{"compound": "Fe3SnSi", "space_group": "#25", "method": "r²SCAN", "remark": "the magnetic order is undecided", "largest site-resolved magnetic moment [μB]": 2.75, "absolute spin polarisation at the Fermi level [%]": 20, "energy by which FM order is favored over the best competing order [meV per magnetic atom]": 0.0}